DFT results

r2SCAN meta-GGA gives Ni3IrGa2 (space group P2/m) a Fermi-level density of states g(EF) in the presence of SOC of 0.69 per eV per atom.

r2SCAN+rVV10 predicts that C5H9NOS (space group P21/c, No. 14) has a me* at 6° from c of 1.6 m0, a conduction-band effective mass 6° off the bc-plane normal of 4.7 m0 and an electron m* (∥ b) of 16 m0.

r2SCAN meta-GGA predicts that La2Pd3Zn5 (space group Ibam) has a bandwidth of hyperbolic dispersion of 0.00 eV and a mean imaginary part of the interband dielectric function from 800 to 2500 nm of 51.

r2SCAN+rVV10 gives TiNbCN (space group Pmma) a DOS near EF (about ±0.2 eV) of 0.315 states/eV per atom.

r2SCAN+rVV10 predicts that HgCdTe2 (space group P-4m2) has a computed bandgap of 0.30 eV.

HSE06 hybrid DFT gives a silicon vacancy complexed with a substitutional phosphorus impurity at the carbon site in 4H-carborundum (space group P63mc, No. 186) (remark: P_C–v_Si can rearrange into a lower defect; v_Si can rearrange into a lower defect) an E_bind (P_C[1+] + V_Si[3-] ⇌ (P_C–V_Si)[2-], positive means attraction) of 3.60 eV.

r2SCAN+SOC gives electrons in GeO5SnSr (space group C2/c, No. 15) a 900 K Seebeck coefficient when doped to 1e+18 carriers per cubic centimeter of -503 μV/K, a 900 K Seebeck coefficient when doped to 1e+19 carriers per cubic centimeter of -307 μV/K and a 900 K Seebeck coefficient when doped to 1e+20 carriers per cubic centimeter of -132 μV/K.

r2SCAN meta-GGA gives Au8Cu4La (space group I4/mmm, No. 139) a NN Cu–Au separation of 2.65 Å, a shortest Cu–Cu distance of 2.65 Å and a NN La–Au separation of 3.11 Å.

r2SCAN+rVV10 gives C12H8F2N2O2 (space group P-1) an electron mass 5° off the [110] direction of 2.9 m0 and an electron effective mass me* at 14° from a of 22 m0.

r2SCAN meta-GGA gives La6RhO12 (space group R-3) (at 600 K) a cubic force at classical thermal amplitudes (% of harmonic) of 22, a percent 4-phonon contribution to τ⁻¹ of heat-carrying phonons of 9 and a 100 × κC/(κP + κC) of 28.

r2SCAN+SOC gives electrons in CaIr2P2 (space group P3221) (remark: The undoped crystal's own electrons and holes change the coefficient by 10 μV/K or more up to 10¹⁸ per cm³ at 300 K, up to 10¹⁹ at 600 K and up to 10²⁰ at 900 K, and the second set's often at heavier doping and lower temperature too. Those values hang on the gap, and on giving electrons and holes the same relaxation time. r2SCAN usually makes a gap too narrow. HSE06 gives these bands a gap of 0.57 eV) a (S²σ/τ)_max at T = 300 K of 18 ×10¹⁰ W/(m K² s), a (S²σ/τ)_max at T = 600 K of 39 ×10¹⁰ W/(m K² s) and a (S²σ/τ)_max at T = 900 K of 49 ×10¹⁰ W/(m K² s).

r2SCAN meta-GGA predicts that CeMnSe3 (space group P21/m) has an E_f of -1.47 eV per atom.

r2SCAN meta-GGA gives a-HfO2 with a Sr3Ir metal gate (remark: a learned potential made the glass) a Φm,vac (separated metal slab) of 2.58 eV.

DFT (PBEsol) predicts that Li substituting for Pd (site 2 of 2) in Pd2NiAg3Sn2 (space group Pm) (1 in 8) has a substitutional energy of -0.20 eV.

r2SCAN+U shifted to the HSE06 gap gives BaF2MnO4P (space group P21/c, No. 14) a direct absorption onset at α = 1 μm⁻¹ of 3.74 eV, a computed optical absorption onset relative to Eg of 0.48 eV, a direct absorption onset at α = 10 μm⁻¹ of 4.27 eV, an absorption coefficient at 589 nm from direct transitions of 0.00 per μm and an ideal PCE at 0.5 μm absorber thickness (direct transitions only) of 0.7 %.

r2SCAN meta-GGA gives AcNpO6Ti (space group P312, No. 149) an energy above hull (E_hull) of 67 meV atom⁻¹, a crystal binding energy relative to isolated atoms of 6.74 eV per atom, a mass density of 7.37 g/cc and a formation energy with SOC of -3.449 eV per atom.